First-principles data

Within r2SCAN with spin–orbit coupling, electrons as charge carriers in Zr3GeO8 (space group I-42m) is found to have a thermopower at 300 K for a doping level of 1e+18 cm⁻³ of -650 μV/K, a thermopower at 300 K for a doping level of 1e+19 cm⁻³ of -453 μV/K, a thermopower at 300 K for a doping level of 1e+20 cm⁻³ of -264 μV/K and a thermopower at 300 K for a doping level of 1e+21 cm⁻³ of -120 μV/K.